## NpCuAs2 (neptunium copper arsenide) (P4/nmm, no. 129)
DFT-r2SCAN results
occupied As 4s band centre relative to EF: -11.09 eV
4p orbital population per As atom (occupied states): 3.5
occupied As 4p band centre relative to EF: -3.32 eV

## EuCuSb (europium copper antimonide) (P63/mmc, no. 194)
DFT-r2SCAN results
occupied Sb 5s band centre relative to EF: -9.99 eV
5p orbital population per Sb atom (occupied states): 3.9
occupied Sb 5p band centre relative to EF: -3.03 eV

## CuGa5O8 (copper gallium oxide) (F-43m, no. 216)
DFT-r2SCAN results
occupied Cu 3d band centre relative to EF: -0.41 eV
4s orbital population per Ga atom (occupied states): 0.5
occupied Ga 4s band centre relative to EF: -8.77 eV
4p orbital population per Ga atom (occupied states): 0.7
occupied Ga 4p band centre relative to EF: -6.77 eV

## Sr2GeAsP (P21/m, no. 11)
r2SCAN+rVV10 results
occupied As 4p band centre relative to EF: -2.29 eV
3p orbital population per P atom (occupied states): 4.1
occupied P 3p band centre relative to EF: -2.94 eV

## YTeSe (Immm, no. 71)
r2SCAN+rVV10 results
occupied Se 4p band centre relative to EF: -2.02 eV

## TbRe2SiC (Cmcm, no. 63)
DFT-r2SCAN results
occupied C 2p band centre relative to EF: -4.23 eV

## La6SnGe2Te3 (C2/m)
r2SCAN+rVV10 results
occupied Sn 5p band centre relative to EF: -0.79 eV
4s orbital population per Ge atom (occupied states): 1.4
occupied Ge 4s band centre relative to EF: -7.13 eV
4p orbital population per Ge atom (occupied states): 3.1
occupied Ge 4p band centre relative to EF: -0.84 eV
5s orbital population per Te atom (occupied states): 1.6

## HfTiCAs (P-6m2)
DFT-r2SCAN results
occupied As 4s band centre relative to EF: -11.18 eV
4p orbital population per As atom (occupied states): 3.7
occupied As 4p band centre relative to EF: -3.21 eV

## Tm5Zr3Ni16As12 (thulium zirconium nickel arsenide) (P-62m, no. 189)
DFT-r2SCAN results
occupied As 4s band centre relative to EF: -12.51 eV
4p orbital population per As atom (occupied states): 3.9
occupied As 4p band centre relative to EF: -4.79 eV

## LaCo2As2 (I4/mmm)
DFT-r2SCAN results
occupied As 4s band centre relative to EF: -11.97 eV
4p orbital population per As atom (occupied states): 3.6
occupied As 4p band centre relative to EF: -4.32 eV

## La8PtSe4S3 (R-3m, no. 166)
r2SCAN+rVV10 results
occupied Se 4p band centre relative to EF: -4.25 eV
3p orbital population per S atom (occupied states): 4.5
occupied S 3p band centre relative to EF: -4.61 eV

## Y6AsTe2Se3 (C2/m, no. 12)
r2SCAN+rVV10 results
occupied Te 5s band centre relative to EF: -12.78 eV
5p orbital population per Te atom (occupied states): 4.6
occupied Te 5p band centre relative to EF: -4.35 eV
4p orbital population per Se atom (occupied states): 4.6
occupied Se 4p band centre relative to EF: -5.19 eV

## La4AsSe3 (Pm-3m, no. 221)
r2SCAN+rVV10 results
occupied As 4p band centre relative to EF: -2.74 eV
4p orbital population per Se atom (occupied states): 4.4
occupied Se 4p band centre relative to EF: -4.42 eV

## HgAuUTe3 (mercury gold uranium telluride) (Cmcm, no. 63)
r2SCAN+rVV10 results
occupied U 5f band centre relative to EF: -0.68 eV
5s orbital population per Te atom (occupied states): 1.8
occupied Te 5s band centre relative to EF: -11.11 eV
5p orbital population per Te atom (occupied states): 4.3
occupied Te 5p band centre relative to EF: -2.60 eV

## Ni3GaTe2 (nickel gallium telluride) (P63/mmc, no. 194)
r2SCAN+rVV10 results
occupied Te 5s band centre relative to EF: -11.77 eV
5p orbital population per Te atom (occupied states): 4.2
occupied Te 5p band centre relative to EF: -3.64 eV

## intermetallic Ca2InBi3 (C2/c, no. 15)
r2SCAN+rVV10 results
occupied Bi 6p band centre relative to EF: -2.26 eV